{"formula": "Al5 In3 N6 P2", "sg": "No. 156", "case": "neutral missing Al atom (site 1 of 5), calculated in a cell of 64 atoms", "xc": "r2SCAN", "displacement d_max of the most displaced host atom [Å]": 0.304}
{"formula": "V6WMo", "sg": "Amm2", "case": "neutral H interstitial, 32-atom cell", "xc": "r2SCAN", "displacement d_max of the most displaced host atom [Å]": 0.087}
{"formula": "Cu1 Se1 Tl1", "sg": "No. 129", "case": "neutral F interstitial, calculated in a cell of 24 atoms", "xc": "r2SCAN+rVV10", "displacement d_max of the most displaced host atom [Å]": 0.268}
{"formula": "Ge1 Hf3 O8", "sg": "No. 10", "case": "neutral H interstitial, calculated in a cell of 24 atoms", "xc": "r2SCAN", "displacement d_max of the most displaced host atom [Å]": 0.191}